Computed values

## CoFeIrNi (Pmmm)
r²SCAN results
remark: metallic, and in good metals electrons carry most of the heat
bulk over shear modulus: 2.38
longitudinal sound speed: 5.21 km/s
transverse sound speed: 2.70 km/s
mean sound speed: 3.03 km/s
Debye temperature: 393 K
minimum lattice thermal conductivity: 1.1 W/(m K)